Simulation summary

| formula | symmetry | method | magnetic moment per formula unit [μB] |
|---|---|---|---|
| Cs$_{2}$YMn(CN)$_{6}$ | Fm-3m, cubic | r2SCAN meta-GGA | 0.00 |